Q: What does DFT (r2SCAN) give for the (211) face of tetragonal NaNi4H8 (sodium nickel hydride) in I-4m2, tetragonal (non-spin-polarized) (remark: perhaps lowered by a distortion)?
A: The E_surf is 0.49 J/m².

Q: What does DFT (PBEsol) give for orthorhombic intermetallic Hf3Mo2Pd(010) in Cmmm, orthorhombic (film 13.7 angstroms in thickness)?
A: The E_surf is 2.65 J/m².

Q: What does DFT (r2SCAN) give for orthorhombic intermetallic TiPdPb(113) in Fmm2, orthorhombic (remark: may be polar)?
A: The E_surf is 1.35 J/m².

Task: estimate the r²SCAN+rVV10 result for the (111) face of cubic Fe3Ni2N (iron nickel nitride) in P4_132, cubic.
Answer: E_surf 2.48 J/m²